Simulation summary

When SnSi2O6 (C2) is calculated with DFT-PBE, the unit cell volume is 261.4 Å³, the number of formula units Z is 2 and the volume per atom is 14.52 Å³.

When SnCd3Se2Te2 (C2/m) is calculated with DFT-PBEsol, the unit cell volume is 405.7 Å³, the number of formula units Z is 2 and the volume per atom is 25.36 Å³.

We ran DFT-PBEsol on In2Ga2AlAs5 (I-4m2) and found that its unit cell volume is 495.7 Å³ and its number of formula units Z is 2.

We ran DFT-PBEsol on Sc3Ru2Cu (P4/mmm) and found that its unit cell volume (6 atoms) is 96.73 Å³.

We ran DFT (r2SCAN) on Ra2ScGaO5 (P6_3/mmc) and found that its unit cell volume is 608.8 Å³ and its number of atoms in the cell is 36.

We ran DFT-PBEsol on TiSi2-type titanium digermanide and found that its unit cell volume is 374.5 Å³ and its number of atoms in the cell is 24.

When NaYSn (P63/mmc) is calculated with DFT (r2SCAN), the unit cell volume is 161.1 Å³ and the number of formula units Z is 2.

We ran PET-OMat-S (machine-learned potential) on Mn3Au4 (I4/mmm) (remark: not the ground state) and found that its unit cell volume is 233.5 Å³ and its number of formula units Z is 2.

We ran DFT (r2SCAN) on Zr3Rh2PdZn3 (P-62m) and found that its unit cell volume is 152.1 Å³ and its number of atoms in the cell is 9.

When Al4GeO8 (C2/m) is calculated with rigid-ion Morse (force field), the unit cell volume (26 atoms) is 248.9 Å³ and the volume per atom is 9.571 Å³.

When Co2Ni3PtSi6 (Pm) is calculated with DFT (r2SCAN), the unit cell volume (Z = 1) is 141.2 Å³ and the volume per atom is 11.77 Å³.

When vanadium pentoxide (V2O5) (I-42d) is calculated with r2SCAN+rVV10, the unit cell volume (Z = 4) is 370.7 Å³.

When V2MoIr (Fm-3m) is calculated with SG4, the unit cell volume (16 atoms) is 219.0 Å³ and the volume per atom is 13.69 Å³.

When Sn7Si (P-43m) is calculated with PET-OMAD-S (machine-learned potential), the unit cell volume is 261.2 Å³, the number of formula units Z is 1 and the volume per atom is 32.65 Å³.

We ran DFT-PBEsol on Nb2Co3Al (P4/mmm) and found that its unit cell volume is 77.15 Å³ and its number of formula units Z is 1.

We ran DFT-PBE on rutile-type tungsten dioxide and found that its unit cell volume (6 atoms) is 67.43 Å³.